Computed values

Sr<sub>3</sub>GdRhO<sub>6</sub> [R-3c] by r2SCAN → highest phonon frequency 577 cm-1, highest longitudinal phonon frequency at gamma 574 cm-1, mean phonon frequency 283 cm-1, Debye temperature of the mean phonon frequency 543 K, widest phonon gap 12 cm-1, zero point energy 52.6 meV/atom
Sr<sub>3</sub>PdAg [P2<sub>1</sub>/c] by r2SCAN → resistivity times mean free path along worst axis 50.1 ×10⁻¹⁶ Ω m²
Ca<sub>3</sub>Ge<sub>2</sub>P<sub>4</sub> [P2<sub>1</sub>/c], O<sub>P</sub> defect, at (0.0, 0.56, 0.75), Wyckoff 4e, for the growth condition that minimizes the defect's E<sub>f</sub> by r²SCAN with HSE06 band edges → formation energy with Fermi level at valence band top (charge +1) 1.05 eV, formation energy with Fermi level at valence band top (charge 0) 2.28 eV, formation energy with Fermi level at valence band top (charge -1) 2.69 eV
Ba<sub>2</sub>PuHfO<sub>6</sub> [R-3] by r²SCAN+U → site moments (Pu) 3.56 μB
MgHfRuIr [F-43m] by r2SCAN → mean Bader basin volume (Mg) 5.0 Å³, mean Bader basin volume (Hf) 12.4 Å³, mean Bader basin volume (Ru) 21.1 Å³, mean Bader basin volume (Ir) 25.1 Å³
In<sub>2</sub>AlSe<sub>4</sub> [I-4] by r2SCAN → lattice constant a 6.134 Å, lattice constant c 10.91 Å, density 4.631 g/cm³, mean distance to the nearest neighbour 2.489 Å, shortest distance from In to its first shell of neighbours 2.609 Å, longest distance from In to its first shell of neighbours 2.827 Å
In<sub>2</sub>SnS [I-42d] by HSE06 with spin–orbit coupling → undoped conductivity over relaxation time (a, 300 K) 0.016 ×10¹⁸ per Ω m s, undoped conductivity over relaxation time (a, 600 K) 0.41 ×10¹⁸ per Ω m s, undoped conductivity over relaxation time (a, 900 K) 1.4 ×10¹⁸ per Ω m s, undoped conductivity over relaxation time (c, 300 K) 0.024 ×10¹⁸ per Ω m s, undoped conductivity over relaxation time (c, 600 K) 0.57 ×10¹⁸ per Ω m s, undoped conductivity over relaxation time (c, 900 K) 1.8 ×10¹⁸ per Ω m s
MgCd4Zn3S8 [P3m1], +1.6% uniaxial strain along [0001], other dimensions held by GAM → mean electron mass 0.21 m_e
Pt<sub>5</sub>In<sub>2</sub>S<sub>6</sub> [P2<sub>1</sub>/c] by r2SCAN → band centre from the valence band top (filled shells, S 3p) -4.80 eV
inverse spinel Zn<sub>2</sub>SnO<sub>4</sub> [Imma] by r2SCAN → rms displacement along one axis at 298 K (Zn) 0.079 Å, rms displacement along one axis at 298 K (Sn) 0.061 Å, rms displacement along one axis at 298 K (O) 0.074 Å
LiIrS<sub>2</sub> [P-3m1] by r2SCAN → volume 15.9 Å³/atom
CrCoNiRh [Pmmm] by r2SCAN → states at the Fermi level 0.67 per eV per atom
Ni<sub>6</sub>Pd<sub>2</sub>Sn<sub>3</sub>Sb [Pmm2], under uniaxial strain of +1% in the [001] direction, other dimensions fixed by r²SCAN+rVV10 → density of states within about 0.4 eV of the Fermi level 0.619 states/eV per atom, energy relative to the unstrained cell 1.147 meV/atom, uniaxial stress, positive in tension 2.195 GPa
FeNi<sub>15</sub>Al<sub>4</sub> [P4/mmm] by r2SCAN → volume 10.9 Å³/atom
TaPt<sub>2</sub> [Cmcm] by r2SCAN → field gradient Vzz (Ta) -8.23 ×10²¹ V/m², field gradient's asymmetry (Ta) 0.00, quadrupole coupling size (Ta) 631 MHz, highest NQR line (Ta) 135 MHz
NaCaMnBr<sub>5</sub> [C2/c] by r²SCAN+U+rVV10 shifted to the HSE06 gap → refractive index at 589 nm (nearly perpendicular to the bc plane) 1.78, refractive index at 589 nm (at 8° from c) 1.78, refractive index at 589 nm (along b) 1.79
Cs<sub>2</sub>Cu<sub>2</sub>HfTe<sub>4</sub> [C222] by r²SCAN+rVV10 → electron mass (along a) 0.39 m_e, electron mass (along c) 0.49 m_e, electron mass (along b) 1.0 m_e
fluorite-type PuH<sub>2</sub> by MVS (remark: not the ground state) → density of states within about 0.4 eV of the Fermi level 1.047 states/eV per atom, spin polarisation near the Fermi level 74.23 %, largest spin moment on one atom 5.048 μB
InAsO4 [I41/a] by LDA → static permittivity 16.0
Ag6ZnGa [P-1] by r2SCAN → width of hyperbolic range 0.00 eV, mean interband ε2 from 800 to 2500 nm 40
Zr<sub>2</sub>TiPdTe<sub>8</sub> [Pm], 2D sheet, number of layers: 1 by r²SCAN+rVV10 → cleavage energy 0.34 J/m2
MnSnF6 [Fm-3m] by r²SCAN+U → mean field temperature 14 K, Curie Weiss temperature -43 K, magnon bandwidth 3.0 meV, fastest magnon speed 1.8 km/s
Hf<sub>2</sub>ZrZnN [Cmcm] by r2SCAN → elastic constant (C44) 88.6 GPa, elastic constant (C55) 104 GPa, elastic constant (C66) 120 GPa
amorphous Sb29Se71 by r²SCAN+rVV10 → harmonic heat capacity (100 K) 0.208 J/(g K), harmonic heat capacity (150 K) 0.239 J/(g K), harmonic heat capacity (200 K) 0.252 J/(g K), harmonic heat capacity (250 K) 0.259 J/(g K), harmonic heat capacity (300 K) 0.263 J/(g K), harmonic heat capacity (400 K) 0.267 J/(g K)